Computed values

PtLi3Sn4 (P2/m) was studied in LDA, where its cell volume equals 163.6 Å³, its number of formula units Z equals 1 and its volume per atom equals 20.45 Å³.
BAlN2 (P-4m2, no. 115) was studied in PBE, where its cell volume equals 32.76 Å³ and its number of atoms in the cell equals 4.
Cu2AsSe3 (Fdd2, no. 43) was studied in r2SCAN, where its cell volume equals 2141 Å³ and its number of atoms in the cell equals 96.
Sn4In2Pd5Ni (Immm, no. 71) was studied in PET-OMat-S (machine-learned potential), where its cell volume equals 490.4 Å³ and its number of formula units Z equals 2.